DFT results

largely disordered BaNi gate on HfSiO4, interfacial oxygen 4.5 nm⁻² / r2SCAN with HSE06 band edges (remark: a learned potential made the glass; doubtful) / p-type Schottky barrier height: 5.177 eV
α-alumina, La dopant on an Al site / HSE06 / FWHM at 300 K of the luminescence from electron capture by a centre of charge +1: 0.90 eV
crystalline Zr3MoN4 gate on HfSiO4, interfacial oxygen 7 nm⁻² / r²SCAN (remark: a learned potential made the glass) / work function of the metal surface exposed by separating the interface: 4.287 eV
Pb6PoS5 (C2/m) / r2SCAN+rVV10 / average Pb Bader charge: 0.98 e / average Po Bader charge: -0.64 e / average S Bader charge: -1.05 e
Cl6MoRb2 (R-3m) / r2SCAN+U+rVV10 / separation of the two highest valence bands in the VBM spin channel: 0.00 eV
Ba3In2Pd (C2/c) / r²SCAN / Ba 5d PDOS at EF (states/eV/Ba atom): 0.57 / Pd 4d PDOS at EF (states/eV/Pd atom): 0.14 / In 5s PDOS at EF (states/eV/In atom): 0.023 / In 5p PDOS at EF (states/eV/In atom): 0.81
CoGa6Sr (P4/mmm) / r²SCAN / Co quadrupolar coupling constant CQ (absolute value): 6.79 MHz / highest pure quadrupole resonance frequency of cobalt: 1.45 MHz
In5LiSe8 (P-42m) / r2SCAN+rVV10 / average Li Bader charge: 0.88 e / average In Bader charge: 1.12 e / average Se Bader charge: -0.81 e
amorphous Ge25Sb9Te66 / a learned potential / density (d): 5.523 g/cm3 / atomic number density ρ0: 29.345 atoms/nm³ / MCN: 2.839
C7H14N2O4 (P-1) / HSE06 / computed minimum direct band gap: 5.99 eV / computed fundamental gap including spin–orbit effects: 5.98 eV
FHNaO4PSn (Pnma) / r2SCAN+rVV10 (remark: has imaginary modes) / softest phonon mode frequency (negative if unstable): -30 cm⁻¹ / phonon cut-off frequency ν_max: 3445 cm⁻¹
AgSe2O5 (Pbcn) / HSE06 / computed band gap: 1.55 eV